Calculations on orthorhombic lead(IV) sulfide [Pnnm] with DFT (LDA) yield a strong-absorption onset (α = 10 μm⁻¹) of 1.086 eV, a reflectance at 589 nm of 33.32 %, a RI at 589 nm of 3.498, an absorption index k at 589 nm of 0.867, a RI at 193 nm of 1.711 and an absorption index k at 193 nm of 1.631.

Calculations on orthorhombic BiO9Pb2ScSn2 [Cmmm] with DFT-HSE06 yield a strong-absorption onset (α = 10 μm⁻¹) of 3.816 eV, a reflectance at 589 nm of 18.49 %, a RI at 589 nm of 2.509, an absorption index k at 589 nm of 0.000, a RI at 193 nm of 2.381 and an absorption index k at 193 nm of 1.529.

With SCAN+rVV10, we obtain for monoclinic O8PbSn3 [Pm] ((001) plane strained biaxially by +2%) a strong-absorption onset (α = 10 μm⁻¹) of 2.450 eV, a reflectance at 589 nm of 18.68 %, a RI at 589 nm of 2.471, an absorption index k at 589 nm of 0.328, a RI at 193 nm of 1.950 and an absorption index k at 193 nm of 0.688.

With DD-r²SCANH, we obtain for hexagonal LiO [P63/mmc] (+1.5% uniaxial strain along [1-100], other dimensions held) a strong-absorption onset (α = 10 μm⁻¹) of 7.461 eV, a reflectance at 589 nm of 4.880 %, a RI at 589 nm of 1.567, an absorption index k at 589 nm of 0.000, a RI at 193 nm of 1.743 and an absorption index k at 193 nm of 0.001.